DFT results

At the PBEsol level, Ti2Al (I4/mcm) shows a volume of the unit cell of 200.4 Å³, a number of atoms in the cell of 12 and a volume per atom of 16.70 Å³.
According to PET-OMAD-S (machine-learned potential), Rb2KIrBr6 (Fm-3m) has a volume of the unit cell (Z = 4) of 1336 Å³.
According to r²SCAN+rVV10, Ca5Ga2Sb6 (Pbam) has a volume of the unit cell of 747.0 Å³ and a number of formula units Z of 2.
According to r²SCAN+rVV10, RbCoGe2O6 (P-31m) has a volume of the unit cell (Z = 2) of 236.0 Å³.
According to PET-OMat-S (machine-learned potential), Ba3Fe2CuO8 (Pmmm) has a volume of the unit cell of 196.0 Å³ and a number of atoms in the cell of 14.
According to PBEsol, RbLi2AcSb2 (C2/m) has a volume of the unit cell (Z = 2) of 372.4 Å³.
At the r2SCAN level, Zr3Ga3Al (Cmcm) shows a volume of the unit cell of 530.0 Å³ and a number of atoms in the cell of 28.
At the r2SCAN level, MgTaAu2 (P4/mmm) shows a volume of the unit cell of 69.40 Å³ and a number of atoms in the cell of 4.